DFT results

rock-salt HoSe [Fm-3m]
functional: r²SCAN
Raman scattering efficiency of the most intense mode: 0 ×10⁻⁹ per cm per sr
sum of the scattering efficiencies of all Raman lines: 0 ×10⁻⁹ per cm per sr

NSnSr3 [Pm-3m, no. 221]
functional: r2SCAN+rVV10
Raman scattering efficiency of the most intense mode: 0 ×10⁻⁹ per cm per sr
sum of the scattering efficiencies of all Raman lines: 0 ×10⁻⁹ per cm per sr